DFT results

Compound & Space group & System & Theory & Result \\
\hline
hexagonal Sr2Au6Sn3 & P-62m & - & r2SCAN & interband ε2 at 0.5 eV 70; interband ε2 at 0.75 eV 45; interband ε2 at 1 eV 40; interband ε2 at 1.25 eV 26; interband ε2 at 1.5 eV 26; interband ε2 at 2 eV 17 \\
tetragonal Hf2GaSb3 & P-4m2 & - & r2SCAN & dimensionless electron–phonon coupling (EPC) strength λ 0.43; percentage of the electron-phonon coupling constant λ from the three lowest branches 22 %; superconducting transition temperature 0.41 K; superconducting critical temperature Tc (anisotropic calculation) 0.46 K; critical temperature Tc estimated with McMillan's equation 0.46 K; Allen–Dynes Tc 0.47 K \\
scheelite ZrGeO4 & - & - & a fit to the RPA's screening (on r2SCAN's bands) & screening wave vector 1.50 Å⁻¹ \\
Ca3Al2P4 & C2/c & P vacancy, site 8f at 0.16 0.09 0.94 & r2SCAN with HSE06 band edges & ZPL position for hole capture by a center of charge 0 1.40 eV; reorganisation energy λ for hole capture by a centre of charge 0 0.40 eV; average vibrational quantum for hole capture by a center of charge 0 32 meV; lower-bound estimate of the Huang–Rhys parameter S for hole trapping in charge state 0 12.6; classical NMP hole-capture barrier (initial charge state 0) 0.62 eV; free-to-bound emission peak (radiative hole capture, initial q = 0) 1.00 eV \\
orthorhombic Tm(SeO3)Cl & Pnma & - & r2SCAN & per-axis rms displacement of Tm atoms from equilibrium at 0 K 0.032 Å; per-axis rms displacement of Se atoms from equilibrium at 0 K 0.040 Å; per-axis rms displacement of Cl atoms from equilibrium at 0 K 0.064 Å; per-axis rms displacement of O atoms from equilibrium at 0 K 0.064 Å \\
triple perovskite NaBa3Ir2O9 & P6_3/mmc & - & HSE06 & calculated smallest direct band-gap energy Eg,dir 1.15 eV \\
orthorhombic Na2RuH6 & Cmcm & - & r2SCAN & r2SCAN gap without SOC 0.85 eV \\
orthorhombic FrCoTiOF5 & Imma & - & r2SCAN+U & effective hole mass parallel to b 12 mₑ \\